Li₂AlMoO₄ (lithium aluminum molybdenum oxide) (No. 13); r2SCAN+U; largest atomic moment: 1.47 μB; magnetisation: 0.00 T; lead of parallel spins over the best other order: -705 meV per magnetic atom
BaTc₂As₂ (barium technetium arsenide) (No. 139); r2SCAN meta-GGA (remark: the magnetic order is undecided); largest atomic moment: 0.78 μB; magnetisation: 0.18 T; size of the spin polarisation at Fermi level: 6 %; lead of parallel spins over the best other order: 1 meV per magnetic atom
Li4Ni3O3F4 (I4/mmm); r2SCAN+U; largest atomic moment: 1.66 μB; magnetisation: 0.00 T; lead of parallel spins over the best other order: -95 meV per magnetic atom
RbCuMnF₆ (rubidium copper manganese fluoride) (No. 2); r2SCAN meta-GGA (remark: the magnetic order is undecided); largest atomic moment: 3.23 μB; magnetisation: 0.00 T; lead of parallel spins over the best other order: -18 meV per magnetic atom
Eu₂ZnH₄Br₂ (No. 5); r2SCAN meta-GGA; largest atomic moment: 6.74 μB; magnetisation: 1.02 T; lead of parallel spins over the best other order: 1 meV per magnetic atom
LiCr₂O₄ (lithium chromium oxide) (No. 74); r2SCAN+U; largest atomic moment: 2.37 μB; magnetisation: 0.00 T; lead of parallel spins over the best other order: -8 meV per magnetic atom
Ba3FeS5 (I4/mcm); r2SCAN meta-GGA; largest atomic moment: 3.20 μB; magnetisation: 0.19 T; size of the spin polarisation at Fermi level: 100 %; lead of parallel spins over the best other order: 41 meV per magnetic atom
LuMnFeO₄ (lutetium manganese iron oxide) (No. 74); r2SCAN meta-GGA; largest atomic moment: 3.96 μB; magnetisation: 0.00 T; lead of parallel spins over the best other order: -296 meV per magnetic atom
KCoCl₃ (potassium cobalt chloride) (No. 62); r2SCAN+U; largest atomic moment: 2.66 μB; magnetisation: 0.00 T; lead of parallel spins over the best other order: -60 meV per magnetic atom
Ni₂PdPt intermetallic (No. 139); DFT (PBE); largest atomic moment: 0.80 μB; magnetisation: 0.48 T; size of the spin polarisation at Fermi level: 71 %; lead of parallel spins over the best other order: 45 meV per magnetic atom
NaFe2O4 (P-1); r2SCAN+U; largest atomic moment: 3.99 μB; magnetisation: 0.00 T; lead of parallel spins over the best other order: -65.4 meV per magnetic atom
AgTiCl₆ (silver titanium chloride) (No. 4); r2SCAN+U; largest atomic moment: 0.32 μB; magnetisation: 0.00 T; lead of parallel spins over the best other order: -13 meV per magnetic atom
LiCrVF6 (P-31c); r2SCAN+U; largest atomic moment: 2.48 μB; magnetisation: 0.72 T; lead of parallel spins over the best other order: 5.7 meV per magnetic atom
KNiI₄ (potassium nickel iodide) (No. 88); r2SCAN+rVV10; largest atomic moment: 1.50 μB; magnetisation: 0.00 T; lead of parallel spins over the best other order: -31.4 meV per magnetic atom
HfMnFeIn intermetallic (No. 216); r2SCAN meta-GGA (remark: the magnetic order is undecided); largest atomic moment: 3.68 μB; magnetisation: 0.78 T; size of the spin polarisation at Fermi level: 33 %; lead of parallel spins over the best other order: -4 meV per magnetic atom
Cs₂NiAuO₄ (cesium nickel gold oxide) (No. 12); r2SCAN+U (remark: the magnetic order is undecided); largest atomic moment: 0.81 μB; magnetisation: 0.06 T; lead of parallel spins over the best other order: 0.0 meV per magnetic atom
NaTcF₅ (sodium technetium fluoride) (No. 15); r2SCAN meta-GGA; largest atomic moment: 1.66 μB; magnetisation: 0.00 T; lead of parallel spins over the best other order: -16 meV per magnetic atom
Ti₃Os intermetallic (No. 225); r2SCAN meta-GGA; largest atomic moment: 1.21 μB; magnetisation: 0.51 T; size of the spin polarisation at Fermi level: 8 %; lead of parallel spins over the best other order: 28 meV per magnetic atom
Co₂FeSb₃O₁₂ (No. 14); r2SCAN+U; largest atomic moment: 4.03 μB; magnetisation: 0.00 T; lead of parallel spins over the best other order: -89 meV per magnetic atom
Fe₂NiPd₂Pt₃ intermetallic (No. 47); r2SCAN meta-GGA; largest atomic moment: 3.51 μB; magnetisation: 1.00 T; size of the spin polarisation at Fermi level: 50 %; lead of parallel spins over the best other order: 41 meV per magnetic atom
Mn2TlSbTe (I4mm); HSE06 hybrid DFT; largest atomic moment: 4.42 μB; magnetisation: 0.00 T; lead of parallel spins over the best other order: -235 meV per magnetic atom
AgMnF₃ (silver manganese fluoride) (No. 62); r2SCAN+U; largest atomic moment: 4.26 μB; magnetisation: 0.00 T; lead of parallel spins over the best other order: -23 meV per magnetic atom
Ni₂TeO₆ (No. 162); r2SCAN+rVV10 (remark: the magnetic order is undecided); largest atomic moment: 0.89 μB; magnetisation: 0.00 T; size of the spin polarisation at Fermi level: 0.0 %; lead of parallel spins over the best other order: 0.0 meV per magnetic atom
SrCoI4 (I41/a); r2SCAN+U+rVV10; largest atomic moment: 2.61 μB; magnetisation: 0.00 T; lead of parallel spins over the best other order: -4 meV per magnetic atom
Ca₂Fe₂Si₂N (No. 12); r2SCAN meta-GGA; largest atomic moment: 2.05 μB; magnetisation: 0.00 T; size of the spin polarisation at Fermi level: 0.0 %; lead of parallel spins over the best other order: -194 meV per magnetic atom
K4FeTe3O12 (R-3m); r2SCAN meta-GGA; largest atomic moment: 3.82 μB; magnetisation: 0.00 T; lead of parallel spins over the best other order: -68 meV per magnetic atom
K₂Ni(PO₄)(OH) (No. 11); r2SCAN meta-GGA; largest atomic moment: 1.64 μB; magnetisation: 0.00 T; lead of parallel spins over the best other order: -8 meV per magnetic atom
Li₂MnO₂ (lithium manganese oxide) (No. 24); HSE06 hybrid DFT; largest atomic moment: 3.92 μB; magnetisation: 0.00 T; lead of parallel spins over the best other order: -192 meV per magnetic atom
LaIBr (No. 186); r2SCAN+rVV10; largest atomic moment: 0.34 μB; magnetisation: 0.00 T; lead of parallel spins over the best other order: -2 meV per magnetic atom
copper tetraborate (No. 63); r2SCAN meta-GGA; largest atomic moment: 0.73 μB; magnetisation: 0.00 T; lead of parallel spins over the best other order: -2 meV per magnetic atom
ScAl intermetallic (No. 63); r2SCAN meta-GGA; largest atomic moment: 0.29 μB; magnetisation: 0.10 T; size of the spin polarisation at Fermi level: 14 %; lead of parallel spins over the best other order: 3 meV per magnetic atom
UAu2Ga2 (I4/mmm); DFT (PBE); largest atomic moment: 2.46 μB; magnetisation: 0.00 T; size of the spin polarisation at Fermi level: 0.0 %; lead of parallel spins over the best other order: -3.4 meV per magnetic atom